Computed values

Compound	Space group	Functional	Remark	Result
Mn2RhIr	P4/mmm, tetragonal	r2SCAN meta-GGA	-	magnetic moment per formula unit 0.00 μB
C15 NbCr2	Fd-3m, cubic	MS2	-	total spin moment 0.00 μB/formula unit
MoCr3O8	Cmmm, orthorhombic	DFT (PBEsol)	-	total spin moment 7.98 μB/formula unit
Sc2W5B7	Cmcm	r2SCAN meta-GGA	-	net magnetic moment per formula unit 0.00 μB
Hg3(AsO4)2	P21/c, monoclinic	r2SCAN meta-GGA	-	total magnetic moment 0.00 μB per formula unit
CoZrI5F	P1	r2SCAN+U	-	net magnetic moment 0.00 μB/formula unit
KMnCl3	Pnma	r2SCAN+U+rVV10	-	magnetic moment 0.00 μB per formula unit
Cs3LiFeO4	Cc, monoclinic	r2SCAN+U	-	magnetic moment 0.00 μB/formula unit
Co10CuPd	P-6m2, hexagonal	DFT (PBEsol)	another spin order may be lower	magnetic moment 16.76 μB per formula unit
RbVF6	P42/mcm, tetragonal	PBE+U	-	net moment 0.00 μB per formula unit
CdPbBi2	P-6m2, hexagonal	DFT (PBEsol)	-	total spin moment 0.00 μB per formula unit
Y27PN26	Fm-3m, cubic	r2SCANh	-	magnetic moment per formula unit 0.00 μB
Ti2NbC2N	P63/mmc, hexagonal	DFT (PBEsol)	-	magnetic moment per formula unit 0.00 μB
Cs2CrVBr6	C2/m, monoclinic	r2SCAN+U+rVV10	-	magnetic moment per formula unit 0.00 μB
Si2NF5	P21, monoclinic	r2SCAN+rVV10	-	total magnetic moment 0.00 μB/formula unit
BaAg2Tl	Pmma, orthorhombic	DFT (PBEsol)	-	magnetic moment 0.00 μB/formula unit
Mo2Ti2CN3	P3m1, trigonal	r2SCAN meta-GGA	another spin order may be lower	magnetic moment 1.53 μB/formula unit
Pb2ZrRuO6	P4/mmm, tetragonal	HSE06 hybrid DFT	another spin order may be lower	magnetic moment per formula unit 2.08 μB
TaNbAl2	I4/mmm, tetragonal	r2SCAN meta-GGA	-	total magnetic moment 0.00 μB per formula unit
Co4Al3Ge	P4/mmm, tetragonal	DFT (PBEsol)	another spin order may be lower	total spin moment 1.24 μB per formula unit
CrRuB8	Fdd2, orthorhombic	r2SCAN meta-GGA	-	magnetic moment 0.00 μB/formula unit
Ca5As3H	P63/mcm, hexagonal	r2SCAN+rVV10	-	net magnetic moment 0.00 μB per formula unit
La3Ni2Cu3	Cmcm, orthorhombic	r2SCAN meta-GGA	-	net magnetic moment 0.00 μB/formula unit
MnIr7	Fm-3m, cubic	r2SCAN meta-GGA	-	magnetic moment 0.00 μB per formula unit
Mo3Te4	R-3, rhombohedral	r2SCAN+rVV10	-	total spin moment 0.00 μB/formula unit
Sr2Rh2Ru	Immm, orthorhombic	r2SCAN meta-GGA	another spin order may be lower	magnetic moment per formula unit 1.70 μB
TlLuOS	R-3m, rhombohedral	r2SCAN+rVV10	-	magnetic moment per formula unit 0.00 μB
LiFeVO4F	P-1, triclinic	r2SCAN+U	-	magnetic moment 0.00 μB/formula unit
Y12Ni5Sn	Immm, orthorhombic	r2SCAN meta-GGA	-	net moment 0.00 μB per formula unit
SrMnBi2	I4/mmm, tetragonal	DFT (PBE)	-	net moment 0.00 μB/formula unit
HgCdTe2	P212121	r2SCAN+rVV10	-	net magnetic moment 0.00 μB per formula unit
BaV6O11	P63/mmc, hexagonal	r2SCAN0	-	net moment 10.00 μB per formula unit